Simulation summary

1. tetragonal Mn4HgO5 (I4/m): DFT-PBEsol volume of the unit cell (20 atoms) 233.8 Å³
2. trigonal Sr3Al2NbO9 (P-3m1): DFT-r2SCAN volume of the unit cell 173.2 Å³, number of atoms in the cell 15
3. Li2BaCaP2 (P-3m1): DFT-HSE06 volume of the unit cell (6 atoms) 131.6 Å³
4. rhombohedral Eu3SnZnTe5 (R3m): DFT-PBEsol volume of the unit cell (hexagonal axes) 913.6 Å³, number of atoms in the cell 30, volume per atom 30.45 Å³
5. La5Sc (R32): DFT-r2SCAN volume of the unit cell (hexagonal axes) 637.9 Å³, number of formula units Z 3, volume per atom 35.44 Å³
6. triclinic C7H6N4Te (P-1): r2SCAN+D3(BJ) volume of the unit cell (Z = 2) 397.9 Å³
7. tetragonal BaSnSb (P4/nmm): r2SCAN+rVV10 volume of the unit cell (Z = 2) 230.2 Å³, volume per atom 38.36 Å³
8. Lu4PbC2Sb (P-6m2): r2SCAN+rVV10 volume of the unit cell 162.6 Å³, number of atoms in the cell 8
9. trigonal BaPbWO6 (P312): DFT-r2SCAN volume of the unit cell (Z = 1) 148.5 Å³
10. CdI2-type SnSe2: PBE+D3 volume of the unit cell 79.64 Å³, number of atoms in the cell 3, volume per atom 26.55 Å³
11. Ga2ScAsS3 (Cm): DFT-r2SCAN volume of the unit cell 344.9 Å³, number of atoms in the cell 14
12. Li2AgAsSe4 (I-42m): DFT-r2SCAN volume of the unit cell 386.6 Å³, number of formula units Z 2, volume per atom 24.16 Å³
13. orthorhombic TiW2O6 (Fdd2): r2SCAN+U volume of the unit cell (Z = 8) 906.5 Å³
14. Nb2Mo2CAs3 (P3m1): DFT-PBEsol volume of the unit cell (8 atoms) 118.4 Å³, volume per atom 14.80 Å³
15. rhombohedral CdGe6Si2S (R3m): DFT-r2SCAN volume of the unit cell (hexagonal axes) 680.7 Å³, number of formula units Z 3, volume per atom 22.69 Å³
16. TiS (Cmcm): BEEF-vdW volume of the unit cell 119.5 Å³, number of atoms in the cell 8
17. monoclinic Na2W4O13 (C2): DFT-r2SCAN volume of the unit cell (Z = 2) 523.3 Å³
18. orthorhombic MoO3 (P212121): DFT-r2SCAN volume of the unit cell 1137 Å³, number of atoms in the cell 80
19. tetragonal Cr3S2 (I4/mmm): rVV10 volume of the unit cell (10 atoms) 141.6 Å³
20. Heusler LiPd2Ge (Fm-3m): rev-vdW-DF2 volume of the unit cell 226.0 Å³, number of atoms in the cell 16
21. Y3Ag (Pnma): DFT-r2SCAN volume of the unit cell 465.6 Å³, number of atoms in the cell 16, volume per atom 29.10 Å³
22. Al4P3Sb (Amm2): MACE-MPA-0 (machine-learned potential) volume of the unit cell 361.1 Å³, number of formula units Z 2
23. monoclinic LiMg8Mn2ScV3O15 (Cm): DFT-HSE06 volume of the unit cell (60 atoms) 582.0 Å³, volume per atom 9.700 Å³
24. Al2FeCu2 (I4/mmm): DFT-PBEsol volume of the unit cell (10 atoms) 118.9 Å³